triclinic Al11O15N (P1), point defect N_O, 1a site (0.78, 0.74, 0.99), most favorable growth conditions for the defect / r²SCAN with HSE06 band edges / ΔEf(q = +1) with the Fermi energy at the VBM: 1.19 eV / ΔEf(q = 0) with the Fermi energy at the VBM: 2.16 eV / ΔEf(q = -1) with the Fermi energy at the VBM: 3.67 eV
amorphous Al47Si21Hf19Ti13 oxide / r²SCAN (remark: a learned potential made the glass) / DC dielectric constant: 10.1
Ruddlesden–Popper Nd2Ti2O5S2, point defect Al_Ti / HSE (remark: 4f levels left out) / acceptor ionization energy (0/-1): 0.00 eV / (0/-1) level's depth below the conduction band minimum: 2.03 eV
tetragonal PtNi2Ge3 (P4/mmm) / BEEF-vdW (remark: without LO-TO splitting) / top zone-centre optical mode: 176 cm⁻¹
tetragonal V4Rh5In (P4/mmm) / r²SCAN / unscreened free-electron (Drude) plasma energy: 4.10 eV / smallest principal value of unscreened ħω_p: 3.10 eV / lowest plasmon energy: 11.31 eV / solar energy absorption of an opaque layer: 36 % / VLT (10 nm film): 12 % / hyperbolic window width: 0.00 eV
UFe3B2 (P6/mmm) / r²SCAN / real part of the dielectric constant at a wavelength of 633 nm: -0.90 / imaginary part of the relative permittivity at 633 nm: 27
monoclinic C6H4S4 (P2_1/c) / r²SCAN+rVV10 / theoretical minimum direct energy gap: 1.37 eV
NiGe(101)/Ge(111) interface with S substituted for Ge, 1.79×10¹⁴/cm² / HSE (remark: an idealized interface; the same calculation in r2SCAN failed its lab check) / n-type Schottky barrier height: 0.36 eV / valence-band Schottky barrier: 0.39 eV
rhombohedral K2MnGeF6 (R-3) / r²SCAN+U / effective mass of electrons in the (001) plane: 1.0 m_e / me* along c: 3.7 m_e
triclinic ordered LiAl0.25Ga0.75O2 (P1) / HSE / theoretical direct band gap: 5.481 eV
ZrCoSi (Pnma), (001) surface, 14.1 Å film / HSE / WF: 3.29 eV
triclinic CuCo2(PO4)2 (P-1) / r²SCAN+U / modulus of elasticity in shear: 45.3 GPa / modulus of elasticity in tension: 118 GPa / Poisson's coefficient ν: 0.30 / volumetric mass density: 4.26 g cm⁻³ / hydrostatic bulk modulus: 90.5 GPa / universal anisotropy index A^U: 0.95